RbCoMn2O6 [P-31m], temperature: 300, mass of: Rb, mass: 39.1; Boltzmann equation in r2SCAN+U, with Rb's mass set to 39.1 (remark: without scattering by spins); c-axis lattice thermal conductivity at 300 K from the Boltzmann transport equation in r2SCAN+U with the atomic mass of one element modified: 2.17 W/m-K